Computed values

Compound & Symmetry & Functional & Resistivity at 300 K of a square wire 8 nm wide in r2SCAN, with any correction for spin-orbit coupling [μΩ cm] & Drude lifetime of the electrons at 300 K in r2SCAN, with any correction for spin-orbit coupling [fs] & Phonon-limited resistivity at 77 K by Ziman's formula in r2SCAN, with any correction for spin-orbit coupling [μΩ cm] & Plasma energy in r2SCAN, with any correction for spin-orbit coupling [eV] & Rise of the phonon-limited resistivity with temperature at 300 K in r2SCAN, with any correction for spin-orbit coupling [% per K] & Ratio of the highest to the lowest resistivity by direction \\
\hline
Mg$_{7}$Ga & No. 225 & r²SCAN & 19.0 & 11.6 & 1.25 & 7.59 & 0.360 & 1.00 \\